Simulation summary

| Crystal | Theory | Remark | Theoretical electronic band gap of the insulating layer [eV] |
|---|---|---|---|
| InAs/AlLuO3 interface | dielectric-dependent PBE0 | a learned potential made the glass; this method failed its lab check | 6.397 |